DFT results

At the HSE06 + SOC level, a GaN/Ga0.8125Al0.1875N heterostructure on a (10−10) GaN substrate (remark: this method failed a lab check: barrier for holes) shows a band offset VBM(first layer) − VBM(second layer) of 0.098 eV.